- PbH4Se (Cmcm, no. 63): r²SCAN+rVV10 formation energy -0.16 eV/atom
- Bi2I4O13 (P2_12_12_1, no. 19): vdW-DF3-opt2 formation energy -0.73 eV/atom
- ThTe2I2 (P-1, no. 2): r²SCAN+rVV10 formation energy -1.16 eV/atom
- YSc3Se4 (Cmmm, no. 65): r2SCAN formation energy -1.84 eV/atom
- LaScNiS3 (P21/m): r2SCAN formation energy -1.94 eV/atom
- Tl4PbTe3 (I4/mcm, no. 140): r²SCAN+D4 formation energy -0.40 eV/atom
- AgAs2 (P2_1/c, no. 14): PET-OMAD-S+D3(BJ) (machine-learned potential) formation energy 0.17 eV/atom
- NbMo2Te2Se4 (P3m1): r²SCAN+rVV10 formation energy -0.61 eV/atom
- La2IrGe (P2_1/m, no. 11): r2SCAN formation energy -0.85 eV/atom
- RhNbO4 (P-421m): r2SCAN formation energy -2.09 eV/atom
- CeRhAs (Pnma, no. 62): optB86b-vdW formation energy -1.12 eV/atom
- magnesium selenate (I-4, no. 82): MACE-MPA-0 (machine-learned potential) formation energy -1.55 eV/atom [experimental value: MgSeO4 (phase not stated): formation enthalpy = -971.32 kJ/mol (powder, 298.15 K, solution calorimetry)]